First-principles data

| formula | symmetry | theory | remark | Pugh ratio (K/G) | vl [km s⁻¹] | shear-wave speed cs [km s⁻¹] | mean acoustic wave velocity [km s⁻¹] | Debye temperature [K] | glass limit of κ_lat [W m⁻¹ K⁻¹] |
|---|---|---|---|---|---|---|---|---|---|
| AgLa3Ru2 | P4/mmm | DFT (r2SCAN) | metallic, and in good metals electrons carry most of the heat | 4.20 | 3.38 | 1.44 | 1.62 | 167 | 0.42 |
| C10H6BrN3S | P-1 | r2SCAN+rVV10 | - | 2.52 | 3.03 | 1.54 | 1.73 | 227 | 0.66 |
| BaO3Os | Pm-3m | DFT (r2SCAN) | metallic, and in good metals electrons carry most of the heat | 1.96 | 5.87 | 3.23 | 3.60 | 455 | 1.2 |
| monoclinic NiP2 | C2/c | DFT (r2SCAN) | - | 1.57 | 6.98 | 4.09 | 4.54 | 552 | 1.4 |
| BaBiCdF | P4/nmm | r2SCAN+rVV10 | - | 2.02 | 3.06 | 1.67 | 1.87 | 187 | 0.40 |
| Al4BaCo | Pmma | DFT (r2SCAN) | metallic, and in good metals electrons carry most of the heat | 1.36 | 5.30 | 3.23 | 3.57 | 388 | 0.87 |
| TaNb3Cr8 | P3m1 | DFT (r2SCAN) | metallic, and in good metals electrons carry most of the heat | 3.33 | 6.27 | 2.90 | 3.27 | 406 | 1.2 |
| Na2ZnSiO4 | Pna21 | DFT (r2SCAN) | - | 2.45 | 6.09 | 3.13 | 3.51 | 449 | 1.3 |
| BiCaSn2 | P4/mmm | r2SCAN+rVV10 | metallic, and in good metals electrons carry most of the heat | 3.28 | 3.10 | 1.44 | 1.62 | 160 | 0.36 |
| half-Heusler LuNiBi | F-43m | DFT (r2SCAN) | - | 1.59 | 3.87 | 2.26 | 2.51 | 269 | 0.61 |
| GeO | P212121 | DFT (r2SCAN) | - | 1.58 | 3.41 | 2.00 | 2.21 | 265 | 0.66 |
| Au4Ba3In7 | C2/m | DFT (r2SCAN) | metallic, and in good metals electrons carry most of the heat | 3.21 | 2.86 | 1.34 | 1.51 | 150 | 0.35 |
| Ir3PdSi4 | Pm | DFT (r2SCAN) | metallic, and in good metals electrons carry most of the heat | 2.08 | 5.49 | 2.97 | 3.32 | 406 | 1.1 |
| GdSn6V6 | P6/mmm | DFT (r2SCAN) | metallic, and in good metals electrons carry most of the heat | 1.16 | 4.96 | 3.14 | 3.46 | 385 | 0.87 |
| Hf5RuZn4 | P4/mmm | DFT (r2SCAN) | metallic, and in good metals electrons carry most of the heat | 2.25 | 4.31 | 2.28 | 2.55 | 292 | 0.73 |
| GaPt2ScSr | I-4m2 | DFT (r2SCAN) | metallic, and in good metals electrons carry most of the heat | 3.38 | 3.81 | 1.76 | 1.98 | 213 | 0.53 |